formula & space group & functional & remark & total magnetic moment [μB/formula unit] \\
\hline
CsI$_3$Tl & Cmcm & r²SCAN+rVV10 & - & 0.00 \\
Cs$_4$Cu$_2$Ga$_2$Li$_4$S$_3$Se$_5$ & P2 & r²SCAN & - & 0.00 \\
IrMnRuTi & F$\bar{4}$3m & PBEsol & other calculations of this phase find no net moment & 3.98 \\
Ga$_2$N$_2$TaTi$_3$ & P3m1 & r²SCAN & - & 0.00 \\
Sb$_3$Te$_5$ & R$\bar{3}$m & r²SCAN+rVV10 & - & 0.00 \\
Li$_2$MnSn & Fm$\bar{3}$m & LDA & other calculations of this phase find no net moment & 3.80 \\
MoO$_6$Pu & P2$_1$/c & r²SCAN+U & - & 0.00 \\
Li$_4$S$_3$Si$_2$ & P$\bar{3}$m1 & r²SCAN & - & 0.00 \\